First-principles data

crystal; space group; system; theory; result
PbMgC2O6; R-3; on the lattice of BaMgC2O6; HISS; calculated minimum direct energy gap 6.478 eV
tetragonal Sr2TeSe2; No. 139; at a pressure of 3 GPa; AM05; calculated minimum direct energy gap 1.492 eV
rhombohedral ordered PbS0.2Te0.8; No. 166; +2.25% (11-20) biaxial strain; HSE06; calculated minimum direct energy gap 1.096 eV
monoclinic NaLiV2Se3S; No. 12; -; HSE06; "calculated minimum direct energy gap 0.771 eV; hole conductivity effective mass (directional harmonic mean) 1.157 mₑ"
tetragonal germanium disulphide; No. 122; +3% axial strain along [001] at fixed cross-section; HSE06; "calculated minimum direct energy gap 3.811 eV; elastic strain energy 2.871 meV per atom; uniaxial stress (+ tensile, − compressive) 1.246 GPa"
triclinic C6Cl4F8N2O6; No. 2; -; HSE06+D3(BJ); calculated minimum direct energy gap 5.752 eV
hexagonal ordered W0.75Mo0.25Te2; No. 187; -; rVV10; calculated minimum direct energy gap 0.795 eV
orthorhombic ordered Ge1.5Si1.5C; No. 25; -3.6% strain applied along the [001] axis; GFN1-xTB (tight binding); calculated minimum direct energy gap 0.474 eV
rocksalt lithium hydride; -; -; LDA; calculated minimum direct energy gap 2.544 eV
CdTiTeO6; P312; -; MS0; calculated minimum direct energy gap 2.903 eV
ZnGaAlSe3Te; P1; -; HSE06; "calculated minimum direct energy gap 2.529 eV; hole conductivity effective mass (directional harmonic mean) 0.328 mₑ"
BaScO6I; P312; -; HSE06; calculated minimum direct energy gap 4.180 eV
rhombohedral Na2SnGeCl6; No. 146; -0.5% strain applied along the [1-100] axis; PBEsol; calculated minimum direct energy gap 2.858 eV
rhombohedral CaLa2SnO6; No. 146; -; PBEsol; calculated minimum direct energy gap 4.079 eV
pyrochlore Lu2Ti2O7; Fd-3m; +1% uniaxial strain along [001], other dimensions held; r2SCAN+rVV10+SOC; calculated minimum direct energy gap 3.056 eV
tetragonal Zn2OS(110) slab; No. 122; 5.2 Å thick film; HSE12; calculated minimum direct energy gap 3.590 eV